Calculated properties

1. delafossite cuprous ferrite, temperature: 150: Boltzmann equation in r2SCAN+U average frequency-normalised phonon broadening at 150 K from r2SCAN+U Boltzmann transport calculations 0.66 %, coherence fraction κ_C/κ_L at 150 K (r2SCAN+U, BTE) 0.15 %